First-principles data

## FeKO$_3$ (space group Pm$\bar{3}$m, cubic)
HSE06 hybrid DFT results
unit-cell volume: 56.04 Å³
number of atoms in the cell: 5
volume per atom: 11.21 Å³

## MoVN$_2$ (space group Pmm2, orthorhombic)
PET-OMAD-S (machine-learned potential) results
unit-cell volume (4 atoms): 36.53 Å³
volume per atom: 9.133 Å³

## Mg$_2$SnS$_3$ (space group P3m1, trigonal)
GGA-PBEsol results
unit-cell volume: 152.4 Å³
number of atoms in the cell: 6

## K5La4Si4O16F (space group I-4)
r2SCAN meta-GGA results
unit-cell volume (60 atoms): 867.0 Å³

## TlSbSeS (space group Pm)
r2SCAN+rVV10 results
unit-cell volume: 112.1 Å³
number of formula units Z: 1

## LiPt$_5$ (space group C2/m, monoclinic)
r2SCAN meta-GGA results
unit-cell volume (12 atoms): 176.7 Å³

## BaSrLa4Re8O24 (space group Pm)
HSE06 hybrid DFT results
unit-cell volume: 493.6 Å³
number of atoms in the cell: 38

## FeI2 (space group P42/nmc)
r2SCAN+rVV10 results
unit-cell volume: 216.2 Å³
number of formula units Z: 2

## Pd$_4$La$_2$Ge$_3$As (space group P$\bar{4}$m2, tetragonal)
r2SCAN meta-GGA results
unit-cell volume: 196.0 Å³
number of formula units Z: 1

## Fe$_2$UGe$_2$ (space group I4/mmm, tetragonal)
BEEF-vdW results
remark: doubtful: the cell isn't fully relaxed
unit-cell volume (10 atoms): 158.5 Å³

## wolframite-type indium tantalate
MS2 results
unit-cell volume (Z = 2): 144.8 Å³

## TaSiC$_2$ (space group P6$_3$mc, hexagonal)
MACE-MPA-0 (machine-learned potential) results
unit-cell volume (8 atoms): 99.73 Å³